Computed values

compound  space group  case  theory  remark  result
La<sub>2</sub>Ag  I4/mmm, tetragonal  -  DFT (r2SCAN)  -  mean Fermi velocity 2.823 10⁵ m/s; Drude plasma energy (mean over directions) 3.786 eV; Drude plasma energy (in the basal plane) 3.817 eV; Drude plasma energy (along c) 3.723 eV; resistivity times mean free path, ρλ (mean over directions) 14.14 10⁻¹⁶ Ω m²; resistivity times mean free path, ρλ (in the basal plane) 14.80 10⁻¹⁶ Ω m²
InBi  P-6m2, hexagonal  +2% uniaxial deformation along [0001], cell otherwise fixed  DFT (r2SCAN)  -  mean Fermi velocity 9.802 10⁵ m/s
Ga<sub>2</sub>SbSe  P4/mmm, tetragonal  -  SCAN  doubtful  mean Fermi velocity 9.624 10⁵ m/s
MgIn  C2/m, monoclinic  -  DFT (PBEsol)  doubtful  mean Fermi velocity 11.16 10⁵ m/s
CaPt<sub>2</sub>Al  P4/mmm, tetragonal  -  rSCAN  doubtful  mean Fermi velocity 4.802 10⁵ m/s
Au<sub>3</sub>Al  R-3m, rhombohedral  -  hybrid DFT (HSE06)  doubtful  mean Fermi velocity 8.124 10⁵ m/s
Zr<sub>3</sub>Zn  Pm-3m, cubic  -  SCAN  doubtful  mean Fermi velocity 2.774 10⁵ m/s
MoNi2Al  P4/mmm  -  DFT (r2SCAN)  doubtful  mean Fermi velocity 3.485 10⁵ m/s
ScNbMn2  P4/mmm  -  MGGAC  doubtful  mean Fermi velocity 3.197 10⁵ m/s
TiGe  P4/mmm, tetragonal  -  DFT (PBEsol)  doubtful  mean Fermi velocity 4.120 10⁵ m/s
RuCuPtAl  F-43m, cubic  -  DFT (r2SCAN)  -  mean Fermi velocity 3.423 10⁵ m/s; spin polarisation near the Fermi level -48.28 %
ZnPt  Pm-3m  -  DFT (LDA)  doubtful  mean Fermi velocity 5.572 10⁵ m/s
α-NbPd<sub>3</sub>  -  biaxially strained by -2.4% in the (001) plane  DFT (LDA)  -  mean Fermi velocity 4.699 10⁵ m/s; energy relative to the unstrained cell 19.97 meV/atom; mean in-plane stress, positive in tension -9.188 GPa